Simulation summary

Mn2LaGeSi (#107) / WC (remark: other calculations of this phase find no net moment) / net magnetic moment: 3.49 μB/formula unit
GaFe2Mn4Ge (#47) / vdW-DF-cx (remark: another spin order may be lower) / net magnetic moment: 11.25 μB/formula unit
FeOF (Pmn21) / r2SCAN+U / net magnetic moment: 0.00 μB/formula unit
SnAu2HgTe3S (#8) / r2SCAN+rVV10 / net magnetic moment: 0.00 μB/formula unit
Al2OsLi (#225) / DFT (r2SCAN) / net magnetic moment: 0.00 μB/formula unit
PdSr2Na2 (#139) / DFT (r2SCAN) / net magnetic moment: 0.26 μB/formula unit
AuBiO2 (#2) / r2SCANh / net magnetic moment: 0.00 μB/formula unit
Cr3Si-type triniobium aluminide / revTPSS / net magnetic moment: 0.00 μB/formula unit
D0a Ni3Nb / DFT (r2SCAN) / net magnetic moment: 0.00 μB/formula unit
Co6BSiGe (P-6) / MGGAC (remark: another spin order may be lower) / net magnetic moment: 7.36 μB/formula unit
Re3Mo3Cs2Sb3Se3 (#174) / r2SCAN+rVV10 / net magnetic moment: 0.00 μB/formula unit
NiPtCoAl (#47) / DFT (LDA) (remark: another spin order may be lower) / net magnetic moment: 1.54 μB/formula unit
CrCu3 (I4/mmm) / mBEEF / net magnetic moment: 0.00 μB/formula unit
famatinite Cu3SbS4 (I-42m) / HSEsol / net magnetic moment: 0.00 μB/formula unit
NiK2P2 (#63) / DFT (r2SCAN) / net magnetic moment: 0.00 μB/formula unit
Co3FeMn2Sc2C2 (#69) / hybrid DFT (HSE06) (remark: another spin order may be lower) / net magnetic moment: 12.96 μB/formula unit